Crystal  Symmetry  Functional  Remark  Result
bulk Janus 3R-MoSSe  -  GFN1-xTB (tight binding)  doubtful: it relaxed to a cell whose proportions differ from the given one's by over 8%  volume of the conventional unit cell (hexagonal axes, Z = 3) 167.7 Å³
ordered Hf₀.₅Zr₀.₅O₂  P-4m2, no. 115  PET-OMAD-S (machine-learned potential)  -  volume of the conventional unit cell 65.86 Å³; number of atoms in the cell 6; volume per atom 10.98 Å³
fluorite-type platinum dialuminide  Fm-3m, no. 225  rSCAN  -  volume of the conventional unit cell (12 atoms) 206.2 Å³; volume per atom 17.18 Å³
monoclinic Ca₂CdI₅Br  Cm, no. 8  SevenNet-l3i5+D3(BJ) (machine-learned potential)  -  volume of the conventional unit cell (18 atoms) 665.2 Å³
tetragonal BiIn₄Te₃  I4/mmm, no. 139  r2SCAN+rVV10  -  volume of the conventional unit cell 476.5 Å³; number of formula units Z 2
trigonal MoWSb₂  P-3m1, no. 164  PET-OMat-S (machine-learned potential)  -  volume of the conventional unit cell 86.74 Å³; number of formula units Z 1
trigonal indium selenobromide  P3m1, no. 156  HSE06+D3  -  volume of the conventional unit cell (3 atoms) 86.84 Å³
Sc2Se3  Fddd  r2SCAN+rVV10  -  volume of the conventional unit cell 1908 Å³; number of formula units Z 16